Simulation summary

compound, symmetry, expt., functional, remark, highest phonon at Γ with LO-TO splitting [cm⁻¹]
O3-lithium cobalt dioxide, -, -, DFT (PBE), -, 608
germanium-I, -, zone-centre LO phonon 9.02 THz (diamond), "PET-OMAD, harmonic, on a structure that the potential relaxed and DFT didn't", "the same as without the splitting, since it has no polar mode", 284
T′-neodymium copper oxide, -, -, HSEsol, -, 627
titanium aluminium carbide 312 MAX phase, -, -, HSE06+D3, "the same as without the splitting, since it is a metal in HSE06+D3", 722
zircon-type lutetium vanadate, "I4₁/amd, tetragonal", -, r2SCAN+rVV10, -, 978